DFT results

1. Sn₂Al₂O₅ (#13): r2SCAN unit cell volume (Z = 2) 245.9 Å³
2. Y2GeCl2 (C2/m): HSE06+D3(BJ) volume of the conventional unit cell (10 atoms) 253.0 Å³
3. Au₃RbS₂ (#12): r2SCAN cell volume V (24 atoms) 674.5 Å³, volume per atom 28.11 Å³
4. InBr (Cmcm): PBE unit-cell volume 273.2 Å³, number of formula units Z 4
5. Ga₃InP₂As₂ (#8): PBEsol unit-cell volume 362.0 Å³, number of atoms in the cell 16
6. Pt3Au6Zn2Hg (Cmm2): PET-OMat-S (machine-learned potential) unit-cell volume 408.5 Å³, number of atoms in the cell 24, volume per atom 17.02 Å³
7. BaIrSb2 (Cmcm): r²SCAN+rVV10 unit cell volume 432.6 Å³, number of formula units Z 4
8. V3BiSb (R-3m): LDA cell volume V (hexagonal axes) 523.7 Å³, number of atoms in the cell 30
9. K2BeF4 (Pnma): r2SCAN volume of the unit cell (Z = 4) 401.0 Å³, volume per atom 14.32 Å³
10. boron antimonide (#216): rev-vdW-DF2 unit cell volume (8 atoms) 147.8 Å³
11. Ti6RhZn5 (Immm): r2SCAN unit cell volume (24 atoms) 365.3 Å³
12. In₂PtPd₆ (#69): r2SCAN conventional cell volume (Z = 4) 575.3 Å³
13. AuSr₂H₆ (#139): PBEsol unit cell volume (18 atoms) 210.2 Å³
14. In₄CuAu₄ (#121): HSE06 unit-cell volume (18 atoms) 373.1 Å³
15. SnPuRb₂Se₄ (#10): r²SCAN+rVV10 volume of the conventional unit cell 249.5 Å³, number of formula units Z 1, volume per atom 31.19 Å³
16. MoV₄Se₁₀ (#160): r²SCAN+rVV10 unit-cell volume (hexagonal axes) 923.9 Å³, number of atoms in the cell 45, volume per atom 20.53 Å³